{"compound": "tetragonal Y2CuSb4", "space_group": "P-4m2, No. 115", "method": "r2SCAN+rVV10", "field gradient Vzz (Y) [×10²¹ V/m²]": -0.70, "field gradient's asymmetry (Y)": 0.65, "field gradient Vzz (Cu) [×10²¹ V/m²]": 0.82, "field gradient's asymmetry (Cu)": 0.00, "quadrupole coupling size (Cu) [MHz]": 4.38, "highest NQR line (Cu) [MHz]": 2.19}
{"compound": "orthorhombic MnCo5Ga6", "space_group": "Immm, No. 71", "method": "r²SCAN", "field gradient Vzz (Mn) [×10²¹ V/m²]": -0.60, "field gradient's asymmetry (Mn)": 0.64, "quadrupole coupling size (Mn) [MHz]": 4.76, "highest NQR line (Mn) [MHz]": 1.34}
{"compound": "hexagonal PrPdSb", "space_group": "P63/mmc, No. 194", "method": "r²SCAN", "field gradient Vzz (Pd) [×10²¹ V/m²]": 11.6, "field gradient's asymmetry (Pd)": 0.00, "quadrupole coupling size (Pd) [MHz]": 185, "highest NQR line (Pd) [MHz]": 55.6, "field gradient Vzz (Sb) [×10²¹ V/m²]": -7.88, "field gradient's asymmetry (Sb)": 0.00}
{"compound": "KNa2BiBr6", "space_group": "R3", "method": "r2SCAN+rVV10", "field gradient Vzz (K) [×10²¹ V/m²]": 0.61, "field gradient's asymmetry (K)": 0.00, "quadrupole coupling size (K) [MHz]": 0.884, "highest NQR line (K) [MHz]": 0.442, "field gradient Vzz (Bi) [×10²¹ V/m²]": -1.90, "field gradient's asymmetry (Bi)": 0.00}
{"compound": "tetragonal ordered K0.5Li0.5F", "space_group": "P4/nmm, No. 129", "method": "r²SCAN", "field gradient Vzz (K) [×10²¹ V/m²]": 1.33, "field gradient's asymmetry (K)": 0.00, "quadrupole coupling size (K) [MHz]": 1.94, "highest NQR line (K) [MHz]": 0.970, "field gradient Vzz (Li) [×10²¹ V/m²]": 0.054, "field gradient's asymmetry (Li)": 0.00}
{"compound": "triclinic MnFeB", "space_group": "P-1, No. 2", "method": "r²SCAN", "field gradient Vzz (Mn) [×10²¹ V/m²]": 2.15, "field gradient's asymmetry (Mn)": 0.81, "quadrupole coupling size (Mn) [MHz]": 17.2, "highest NQR line (Mn) [MHz]": 4.69, "field gradient Vzz (Fe) [×10²¹ V/m²]": 1.56, "field gradient's asymmetry (Fe)": 0.30}
{"compound": "Sr3CuAg", "space_group": "C2/m", "method": "r²SCAN", "field gradient Vzz (Cu) [×10²¹ V/m²]": 3.74, "field gradient's asymmetry (Cu)": 0.89, "quadrupole coupling size (Cu) [MHz]": 19.9, "highest NQR line (Cu) [MHz]": 11.2, "field gradient Vzz (Ag) [×10²¹ V/m²]": -3.86, "field gradient's asymmetry (Ag)": 0.12}
{"compound": "cubic Rb2NaTmCl6", "space_group": "Fm-3m, No. 225", "method": "r2SCAN+rVV10", "field gradient Vzz (Rb) [×10²¹ V/m²]": 0.00, "field gradient Vzz (Na) [×10²¹ V/m²]": 0.00, "field gradient Vzz (Tm) [×10²¹ V/m²]": 0.00, "field gradient Vzz (Cl) [×10²¹ V/m²]": 2.90, "field gradient's asymmetry (Cl)": 0.00, "quadrupole coupling size (Cl) [MHz]": 5.74}
{"compound": "orthorhombic Ca3Pt3Cu", "space_group": "Cmcm, No. 63", "method": "r²SCAN", "field gradient Vzz (Cu) [×10²¹ V/m²]": 5.27, "field gradient's asymmetry (Cu)": 0.71, "quadrupole coupling size (Cu) [MHz]": 28.0, "highest NQR line (Cu) [MHz]": 15.1}
{"compound": "hexagonal Sc4AlC2Sb", "space_group": "P-6m2, No. 187", "method": "r²SCAN", "field gradient Vzz (Al) [×10²¹ V/m²]": -6.05, "field gradient's asymmetry (Al)": 0.00, "quadrupole coupling size (Al) [MHz]": 21.4, "highest NQR line (Al) [MHz]": 6.43, "field gradient Vzz (C) [×10²¹ V/m²]": 0.51, "field gradient's asymmetry (C)": 0.00}
{"compound": "rhombohedral Y6CrO12", "space_group": "R-3, No. 148", "method": "r²SCAN", "field gradient Vzz (Y) [×10²¹ V/m²]": -14.6, "field gradient's asymmetry (Y)": 0.36, "field gradient Vzz (Cr) [×10²¹ V/m²]": 1.48, "field gradient's asymmetry (Cr)": 0.00, "quadrupole coupling size (Cr) [MHz]": 5.39, "highest NQR line (Cr) [MHz]": 2.69}
{"compound": "monoclinic Sr2(Cl2)(SeO4)2", "space_group": "C2/m, No. 12", "method": "r²SCAN", "field gradient Vzz (Cl) [×10²¹ V/m²]": 56.4, "field gradient's asymmetry (Cl)": 0.02, "quadrupole coupling size (Cl) [MHz]": 111, "highest NQR line (Cl) [MHz]": 55.7}